{"formula": "IOTh", "sg": "R-3m", "xc": "r2SCAN+rVV10", "conventional cell volume (hexagonal axes, 18 atoms) [Å³]": 473.4}
{"formula": "Ba3Pt2Bi4", "sg": "C2/m", "xc": "r2SCAN+rVV10", "conventional cell volume [Å³]": 599.0, "number of formula units Z": 2}
{"formula": "AlCTi₂ MAX phase", "sg": "P6₃/mmc", "xc": "DFT-r2SCAN", "conventional cell volume (Z = 2) [Å³]": 111.0, "volume per atom [Å³]": 13.88}
{"formula": "Ba2MgMoO6", "sg": "Fm-3m", "xc": "DFT-r2SCAN", "conventional cell volume [Å³]": 531.2, "number of atoms in the cell": 40}
{"formula": "Cr₂HfKO₈", "sg": "C2/m", "xc": "r2SCAN+U", "conventional cell volume (Z = 2) [Å³]": 396.5}
{"formula": "HgTe", "sg": "F-43m", "xc": "WC", "conventional cell volume [Å³]": 279.5, "number of atoms in the cell": 8}
{"formula": "CdCuO₄V", "sg": "Cmcm", "xc": "DFT-PBEsol", "conventional cell volume [Å³]": 344.4, "number of atoms in the cell": 28}
{"formula": "Ga4AlP3Sb2", "sg": "R3m", "xc": "MS1", "conventional cell volume (hexagonal axes, 30 atoms) [Å³]": 712.9}
{"formula": "FrI₃Zn", "sg": "P6₃/mmc", "xc": "DFT-PBEsol", "conventional cell volume (10 atoms) [Å³]": 387.3}
{"formula": "Zr3CN2", "sg": "P-3m1", "xc": "SevenNet-l3i5 (machine-learned potential)", "conventional cell volume (Z = 1) [Å³]": 75.49}
{"formula": "BaS₃", "sg": "P-42₁m", "xc": "DFT-r2SCAN", "conventional cell volume (Z = 2) [Å³]": 201.5}
{"formula": "As₃Au₂Ba₃Pt", "sg": "R32", "xc": "r2SCAN+D3(BJ)", "conventional cell volume (hexagonal axes) [Å³]": 718.8, "number of atoms in the cell": 27}
{"formula": "Ga₂GeTe₄", "sg": "I-4m2", "xc": "DFT-r2SCAN", "conventional cell volume (Z = 2) [Å³]": 384.2}
{"formula": "Nb5In", "sg": "P4/mmm", "xc": "DFT-r2SCAN", "conventional cell volume [Å³]": 111.6, "number of formula units Z": 1}
{"formula": "Ga₄GeSe₈", "sg": "C2/m", "xc": "PBE+D3(BJ)", "conventional cell volume (26 atoms) [Å³]": 655.5, "volume per atom [Å³]": 25.21}
{"formula": "Ti2AlN", "sg": "P63/mmc", "xc": "DFT-PBEsol", "conventional cell volume (8 atoms) [Å³]": 103.0, "volume per atom [Å³]": 12.87}
{"formula": "NiRh₅", "sg": "Cmmm", "xc": "SevenNet-0 (machine-learned potential)", "conventional cell volume [Å³]": 165.2, "number of atoms in the cell": 12}
{"formula": "CoFePt₄", "sg": "P2₁/m", "xc": "DFT-r2SCAN", "conventional cell volume [Å³]": 171.8, "number of formula units Z": 2, "volume per atom [Å³]": 14.32}
{"formula": "SnTe₅Tl₂", "sg": "I4/mcm", "xc": "r2SCAN+rVV10", "conventional cell volume [Å³]": 1068, "number of formula units Z": 4}
{"formula": "In₄SnTe₄", "sg": "Pa-3", "xc": "BEEF-vdW", "conventional cell volume [Å³]": 2670, "number of formula units Z": 8, "volume per atom [Å³]": 37.08}
{"formula": "Nb₂Sb₃Si", "sg": "P-4m2", "xc": "SevenNet-l3i5 (machine-learned potential)", "conventional cell volume (6 atoms) [Å³]": 122.9}
{"formula": "Cs₂N₄NiO₁₂", "sg": "P-1", "xc": "r2SCAN+rVV10", "conventional cell volume [Å³]": 570.0, "number of formula units Z": 2}
{"formula": "CdGa₄Zn₅", "sg": "R-3m", "xc": "DFT-r2SCAN", "conventional cell volume (hexagonal axes) [Å³]": 496.2, "number of atoms in the cell": 30, "volume per atom [Å³]": 16.54}
{"formula": "HfMoZnZr", "sg": "P4mm", "xc": "HISS", "conventional cell volume (4 atoms) [Å³]": 74.54}
{"formula": "AsGaRu₂", "sg": "P2₁", "xc": "DFT-r2SCAN", "conventional cell volume [Å³]": 231.0, "number of formula units Z": 4, "volume per atom [Å³]": 14.44}
{"formula": "GaTh₂", "sg": "I4/mcm", "xc": "DFT-r2SCAN", "conventional cell volume (Z = 4) [Å³]": 332.6}
{"formula": "Hf₃PbZn₂", "sg": "P4/mmm", "xc": "HSE12s", "conventional cell volume [Å³]": 120.3, "number of atoms in the cell": 6}
{"formula": "AcAlLi₂SSe₃", "sg": "Cm", "xc": "PET-OMat-S+D3(BJ) (machine-learned potential)", "conventional cell volume (Z = 2) [Å³]": 352.7}
{"formula": "GeNaSb", "sg": "R3m", "xc": "MS1", "conventional cell volume (hexagonal axes) [Å³]": 250.9, "number of atoms in the cell": 9}
{"formula": "GaMnSi", "sg": "I4/mmm", "xc": "SG4", "conventional cell volume [Å³]": 158.0, "number of atoms in the cell": 12}
{"formula": "Cu₃PtSn₄Th₂", "sg": "P-4m2", "xc": "DFT-PBE", "conventional cell volume [Å³]": 216.5, "number of atoms in the cell": 10}
{"formula": "Cu3MgFe2O8", "sg": "R-3m", "xc": "r2SCAN+U", "conventional cell volume (hexagonal axes) [Å³]": 426.7, "number of formula units Z": 3}